Formula, Space group, Theory, Result
AlYI2Br4, P-1, r2SCAN+D4, unit cell volume 607.5 Å³; number of formula units Z 2
cobalt germanide (Co8Ge), I4/mmm, DFT (r2SCAN), unit cell volume 200.7 Å³; number of atoms in the cell 18